InGa4Sb5 (R3m) / r2SCAN / cell volume V (hexagonal axes, 30 atoms): 902.8 Å³ / volume per atom: 30.09 Å³
Ca1 Co2 Si2 (I4/mmm) / r2SCAN / unit cell volume: 147.7 Å³ / number of formula units Z: 2